With a learned potential, harmonic, on a structure that the potential relaxed and DFT didn't, we obtain for LiBiSiS$_4$ (P4/nnc, no. 126) a MLIP-predicted lowest ω$_{opt}$(Γ) (< 0 if imaginary) of -12 cm⁻¹, an ω$_{max}$(Γ) (MLIP, no LO-TO splitting) of 541 cm⁻¹, a lowest phonon frequency at cell-doubling wavevectors from a machine-learning potential (negative if imaginary) of -39 cm⁻¹, an imaginary soft-mode frequency from an ML potential (most negative value, 0 if none) of -39 cm⁻¹ and a phonon ω$_{max}$ (MLIP) of 542 cm⁻¹.
With a learned potential, harmonic, on a structure that the potential relaxed and DFT didn't, we obtain for GdIn17GeSe8S9 (R3m) a MLIP-predicted lowest ω$_{opt}$(Γ) (< 0 if imaginary) of 18 cm⁻¹, an ω$_{max}$(Γ) (MLIP, no LO-TO splitting) of 358 cm⁻¹, a lowest phonon frequency at cell-doubling wavevectors from a machine-learning potential (negative if imaginary) of -13 cm⁻¹, an imaginary soft-mode frequency from an ML potential (most negative value, 0 if none) of -13 cm⁻¹ and a phonon ω$_{max}$ (MLIP) of 381 cm⁻¹.
Calculations on Zr$_3$Ti$_2$TaO (Fd$\bar{3}$m, no. 227) (element: Ta) with a learned potential, harmonic, on a structure that the potential relaxed and DFT didn't yield a MLIP-predicted lowest ω$_{opt}$(Γ) (< 0 if imaginary) of 19 cm⁻¹, an ω$_{max}$(Γ) (MLIP, no LO-TO splitting) of 375 cm⁻¹, a lowest phonon frequency at cell-doubling wavevectors from a machine-learning potential (negative if imaginary) of 19 cm⁻¹, an imaginary soft-mode frequency from an ML potential (most negative value, 0 if none) of 0 cm⁻¹, a phonon ω$_{max}$ (MLIP) of 375 cm⁻¹ and a MLIP-predicted mean phonon wavenumber of 186 cm⁻¹.
With a learned potential, harmonic, on a structure that the potential relaxed and DFT didn't, we obtain for TiSnF$_6$ (P1, no. 1) a MLIP-predicted lowest ω$_{opt}$(Γ) (< 0 if imaginary) of 26 cm⁻¹, an ω$_{max}$(Γ) (MLIP, no LO-TO splitting) of 674 cm⁻¹, a lowest phonon frequency at cell-doubling wavevectors from a machine-learning potential (negative if imaginary) of 16 cm⁻¹, an imaginary soft-mode frequency from an ML potential (most negative value, 0 if none) of 0 cm⁻¹, a phonon ω$_{max}$ (MLIP) of 756 cm⁻¹ and a MLIP-predicted mean phonon wavenumber of 272 cm⁻¹.